We ran AMSET (r2SCAN's bands fitted to HSE06's, without spin-orbit coupling) on KLiO (Cmce) (temperature: 300, bands: hse06, carriers: electrons, doping: 19) and found that its mobility of electrons at 300 K by AMSET is 23 cm²/(V s), its mobility of electrons at 300 K by AMSET along the second-best axis is 21 cm²/(V s), its share of polar phonons in the pure crystal's scattering of electrons at 300 K is 95 %, its rate at which polar phonons scatter electrons in the pure crystal at 300 K is 158.7 per ps, its mobility with 10¹⁹ electrons per cm³ at 300 K by AMSET is 38 cm²/(V s) and its conductivity with 10¹⁹ electrons per cm³ at 300 K by AMSET is 61 S/cm.

When the random-alloy phase of MgxV1−xS (x = 0.875) (Fm-3m) is calculated with r²SCAN, the mixing energy is 3.6 meV/atom, the interaction parameter is 0.065 eV per shared site, the density is 2.84 g/cm³ and the volume above Vegard's law is 0.2 %.

When Ti2GaGe3 (Amm2) is calculated with WC, the calculated band gap is 0.00 eV.

When Ca2Zr2BiSb (P4mm) is calculated with r2SCAN+rVV10, the elastic constant (C11) is 106 GPa, the elastic constant (C12) is 59.7 GPa, the elastic constant (C13) is 30.8 GPa, the elastic constant (C33) is 117 GPa, the elastic constant (C44) is 35.6 GPa and the elastic constant (C66) is 54.6 GPa.

We ran r²SCAN on Cu2CdIn2Se5 (Cm) and found that its calculated band gap is 0.00 eV.

When Y3RuO6 (R-3) is calculated with HSE, the electronic permittivity is 4.61, the refractive index is 2.15, the birefringence is 0.148, the reflectance below the gap is 0.133 and the electronic polarisability is 17.0 Å³ per formula unit.

When ordered TaWS3.5Te0.5 (P3m1) is calculated with r2SCAN+D3(BJ), the density of states within about 0.4 eV of the Fermi level is 0.343 states/eV per atom.

We ran r2SCAN + SOC on CrFe5Ni6 (C2/m) and found that its magnetic anisotropy constant is 0.15 MJ/m³, its magnetic anisotropy energy is 0.011 meV per magnetic atom, its magnetic anisotropy field is 0.30 T, its magnetic hardness parameter is 0.34, its bound on the energy product is 235 kJ/m³ and its spin magnetisation is 1.28 T.

When arsenopyrite-type FeAsTe (uniaxial [010] strain of -3%, laterally clamped) is calculated with HISS, the lowest optical phonon at the zone centre (negative if imaginary) is 112.7 cm⁻¹.

When Pb2ZnF6 (P4_2/ncm) is calculated with r²SCAN, the energy above hull is 0.0 meV/atom, the cohesive energy is 3.95 eV/atom, the density is 7.76 g/cm³ and the formation energy with spin-orbit coupling is -2.491 eV/atom.

When Pd7Al3 (C2/m) is calculated with vdW-DF-cx, the density of states within about 0.2 eV of the Fermi level is 0.295 states/eV per atom.

When Se substituting for As in Sr2MgAs2 (Cmc2_1) (4a position (0, 0.44, 0.8), optimal growth conditions for forming this defect) is calculated with r2SCAN+rVV10 with HSE06 band edges (remark: further charges may be stable), the formation energy with Fermi level in mid gap is 0.38 eV.

When Mg2Al7 (P-31m) is calculated with r²SCAN, the mean energy of a set of vacancies is 0.82 eV.

When NaAg3ZrS4 (P-43m) is calculated with HSE (remark: doubtful: two programs disagree under PBEsol), the Poisson's ratio (Hill average) is 0.304, the transverse speed of sound in a polycrystal is 1.869 km/s and the elastic Debye temperature is 210.3 K.

We ran r2SCAN+rVV10 on amorphous Zn–Sn–O (32.2 at.% Zn, 11.9 at.% Sn and 55.9 at.% O) (remark: a learned potential made the glass) and found that its density is 5.977 g/cm³, its Young's modulus is 102.968 GPa, its mean coordination of the cations is 4.692, its mean bond length is 2.018 Å and its formation energy is -1.619 eV/atom.

When Sr8Pd2P (C2/m) is calculated with r2SCAN+rVV10, the energy of formation is -0.43 eV per atom.